DFT results

According to r²SCAN, neutral Va_K (site 2 of 3) in AlK3O3 (C2/m, no. 12) (28 atoms per supercell) has an average outward displacement of the defect's nearest neighbors of 0.167 Å and a greatest distance moved by any host atom of 0.318 Å.

At the r²SCAN level, a neutral In vacancy (site 7 of 7) in In7AlP4As4 (Pm) (32-atom cell) shows an average outward displacement of the defect's nearest neighbors of -0.041 Å and a greatest distance moved by any host atom of 0.515 Å.